Computed values

| Formula | Space group | Theory | Result |
|---|---|---|---|
| SrIr2O4 | P21/m, monoclinic | r2SCAN | conventional cell volume (Z = 2) 194.3 Å³ |
| wurtzite InN | P63mc | PBE+D3 | conventional cell volume (Z = 2) 64.77 Å³ |
| CuCr2(P2O7)2 | P21/c, monoclinic | r2SCAN+U | conventional cell volume (42 atoms) 520.4 Å³; volume per atom 12.39 Å³ |
| CsBeP | P-6m2, hexagonal | PBEsol | conventional cell volume 70.01 Å³; number of formula units Z 1; volume per atom 23.34 Å³ |
| Sc3Pd2Al4 | P-6, hexagonal | r2SCAN | conventional cell volume 160.6 Å³; number of formula units Z 1 |
| TiCrAlC | P63mc, hexagonal | PBEsol | conventional cell volume 96.36 Å³; number of atoms in the cell 8; volume per atom 12.05 Å³ |
| ordered W0.5Mo0.5Te2 | P21/m, monoclinic | PBE+D3(BJ) | conventional cell volume (12 atoms) 291.0 Å³ |
| CaV2O4 | C2221 | r2SCAN+U | conventional cell volume (Z = 4) 296.0 Å³ |
| HgTe (mercury telluride) | F-43m, cubic | Stillinger-Weber (force field) | conventional cell volume (8 atoms) 269.6 Å³; volume per atom 33.70 Å³ |
| HfZrO4 | I-4m2 | optB88-vdW | conventional cell volume (12 atoms) 172.8 Å³ |
| chalcopyrite cadmium tin arsenide | I-42d, tetragonal | PBEsol | conventional cell volume 447.1 Å³; number of atoms in the cell 16 |
| Sc4NiRh2Au | R-3m | r2SCAN | conventional cell volume (hexagonal axes) 410.2 Å³; number of formula units Z 3 |
| ordered ZrSe0.5S2.5 | Pm, monoclinic | r2SCAN+rVV10 | conventional cell volume 172.4 Å³; number of atoms in the cell 8 |
| Al5Sb3Se3 | Pmm2 | PET-OMat-S (machine-learned potential) | conventional cell volume (11 atoms) 322.2 Å³; volume per atom 29.29 Å³ |
| Mo2WO9 | Cmmm, orthorhombic | PBE | conventional cell volume 365.7 Å³; number of formula units Z 2 |
| MgAl2 | Cmcm, orthorhombic | PBE | conventional cell volume 220.1 Å³; number of atoms in the cell 12; volume per atom 18.35 Å³ |